{"compound": "BiSnIn2", "space_group": "P4mm", "method": "r2SCAN+rVV10", "bare Drude plasma energy [eV]": 7.50, "lowest unscreened intraband plasma energy over electric-field directions [eV]": 6.46, "lowest plasmon frequency [eV]": 12.12, "−ε_1/ε_2 at 633 nm": 1.3, "solar absorptance of an opaque sample [%]": 14, "VLT (10 nm film) [%]": 11}
{"compound": "Zr4CuInC2", "space_group": "P-6m2", "method": "r2SCAN", "bare Drude plasma energy [eV]": 3.00, "lowest unscreened intraband plasma energy over electric-field directions [eV]": 1.50, "lowest plasmon frequency [eV]": 15.34, "solar absorptance of an opaque sample [%]": 48, "VLT (10 nm film) [%]": 35, "width of the hyperbolic region [eV]": 0.00}
{"compound": "CuRhY2", "space_group": "Amm2", "method": "r2SCAN", "bare Drude plasma energy [eV]": 4.20, "lowest unscreened intraband plasma energy over electric-field directions [eV]": 3.39, "lowest plasmon frequency [eV]": 11.99, "−ε_1/ε_2 at 633 nm": 0.12, "solar absorptance of an opaque sample [%]": 41, "VLT (10 nm film) [%]": 27}
{"compound": "Ca3Ir2C", "space_group": "C2/c", "method": "r2SCAN", "bare Drude plasma energy [eV]": 3.47, "lowest unscreened intraband plasma energy over electric-field directions [eV]": 1.72, "lowest plasmon frequency [eV]": 12.66, "solar absorptance of an opaque sample [%]": 54, "width of the hyperbolic region [eV]": 0.31}
{"compound": "AlZr2ScN", "space_group": "P4/mmm", "method": "r2SCAN", "bare Drude plasma energy [eV]": 3.72, "lowest unscreened intraband plasma energy over electric-field directions [eV]": 3.57, "lowest plasmon frequency [eV]": 13.24, "solar absorptance of an opaque sample [%]": 49, "VLT (10 nm film) [%]": 18, "width of the hyperbolic region [eV]": 0.00}
{"compound": "GaY3O", "space_group": "Pm-3m", "method": "r2SCAN", "bare Drude plasma energy [eV]": 4.01, "lowest plasmon frequency [eV]": 9.18, "−ε_1/ε_2 at 633 nm": 0.47, "solar absorptance of an opaque sample [%]": 45, "VLT (10 nm film) [%]": 24, "avg. Im ε_inter for λ from 800 to 2500 nm": 12}
{"compound": "Sn4Zn4Y3", "space_group": "Immm", "method": "r2SCAN", "bare Drude plasma energy [eV]": 3.52, "lowest unscreened intraband plasma energy over electric-field directions [eV]": 3.13, "lowest plasmon frequency [eV]": 13.46, "solar absorptance of an opaque sample [%]": 45, "VLT (10 nm film) [%]": 22, "width of the hyperbolic region [eV]": 0.00}
{"compound": "TcTa", "space_group": "Pm-3m", "method": "r2SCAN", "bare Drude plasma energy [eV]": 5.40, "lowest plasmon frequency [eV]": 15.76, "solar absorptance of an opaque sample [%]": 43, "VLT (10 nm film) [%]": 8, "avg. Im ε_inter for λ from 800 to 2500 nm": 8.3}
{"compound": "Ir2ScSi", "space_group": "Cmcm", "method": "r2SCAN", "bare Drude plasma energy [eV]": 3.98, "lowest unscreened intraband plasma energy over electric-field directions [eV]": 2.81, "lowest plasmon frequency [eV]": 20.30, "solar absorptance of an opaque sample [%]": 43, "VLT (10 nm film) [%]": 24, "width of the hyperbolic region [eV]": 0.00}
{"compound": "RhAl5", "space_group": "I4/mcm", "method": "r2SCAN", "bare Drude plasma energy [eV]": 3.09, "lowest unscreened intraband plasma energy over electric-field directions [eV]": 2.90, "lowest plasmon frequency [eV]": 17.51, "solar absorptance of an opaque sample [%]": 43, "VLT (10 nm film) [%]": 16, "width of the hyperbolic region [eV]": 0.00}
{"compound": "Cu2La2Si", "space_group": "Cmmm", "method": "r2SCAN", "bare Drude plasma energy [eV]": 3.36, "lowest unscreened intraband plasma energy over electric-field directions [eV]": 3.10, "lowest plasmon frequency [eV]": 12.79, "solar absorptance of an opaque sample [%]": 42, "VLT (10 nm film) [%]": 23, "width of the hyperbolic region [eV]": 0.00}
{"compound": "ZnPtPd", "space_group": "Cmmm", "method": "r2SCAN", "bare Drude plasma energy [eV]": 6.73, "−ε_1/ε_2 at 633 nm": 0.44, "solar absorptance of an opaque sample [%]": 33, "VLT (10 nm film) [%]": 28, "width of the hyperbolic region [eV]": 0.00, "avg. Im ε_inter for λ from 800 to 2500 nm": 22}